First-principles data

[r²SCAN] Lu8Te (P-62m): volume of the conventional unit cell (9 atoms) = 256.0 Å³, volume per atom = 28.44 Å³
[r²SCAN+rVV10] V2O5 (P4/n): volume of the conventional unit cell (Z = 2) = 168.8 Å³, volume per atom = 12.06 Å³
[MACE-MPA-0 (a learned potential that was trained on PBE), at its own relaxed structure and not DFT's] alamosite (lead(II) metasilicate): volume of the conventional unit cell = 939.0 Å³, number of formula units Z = 12, volume per atom = 15.65 Å³
[LDA] Y3N2 (R-3m, rhombohedral): volume of the conventional unit cell (hexagonal axes) = 263.3 Å³, number of atoms in the cell = 15
[r²SCAN-L] ScIn2Al (I-4m2, tetragonal): volume of the conventional unit cell (8 atoms) = 169.9 Å³
[r²SCAN] KNaCuCl3 (Cmcm, orthorhombic): volume of the conventional unit cell = 565.2 Å³, number of atoms in the cell = 24, volume per atom = 23.55 Å³
[r²SCAN] CaVO3Cl (Pnma, orthorhombic): volume of the conventional unit cell (24 atoms) = 420.5 Å³
[r²SCAN] zabuyelite (dilithium carbonate) (C2/c, monoclinic): volume of the conventional unit cell = 231.1 Å³, number of formula units Z = 4
[PET-OMat-S+D3(BJ) (machine-learned potential)] Hf2Sn2Se3S5 (Cm, monoclinic): volume of the conventional unit cell = 562.9 Å³, number of formula units Z = 2
[r²SCAN+rVV10] Rh2CuGe (P4/mmm): volume of the conventional unit cell (4 atoms) = 52.02 Å³, volume per atom = 13.00 Å³
[GGA-PBEsol] Sc3AgAu2Al3 (P31c, trigonal): volume of the conventional unit cell = 325.7 Å³, number of atoms in the cell = 18, volume per atom = 18.09 Å³
[GGA-PBEsol] CePdAs (P6_3/mmc, hexagonal): volume of the conventional unit cell (Z = 2) = 123.2 Å³
[GGA-PBEsol] ZrRhPdAu (Pmmm, orthorhombic): volume of the conventional unit cell (4 atoms) = 63.73 Å³
[MS2] ScCu4Cd (F-43m): volume of the conventional unit cell = 335.9 Å³, number of formula units Z = 4, volume per atom = 14.00 Å³
[optB88-vdW] Fe2P-type Pt2Ge: volume of the conventional unit cell (9 atoms) = 144.7 Å³
[PET-OMAD-S (machine-learned potential)] ZrPdGe (P6_3mc, hexagonal): volume of the conventional unit cell (6 atoms) = 103.8 Å³, volume per atom = 17.30 Å³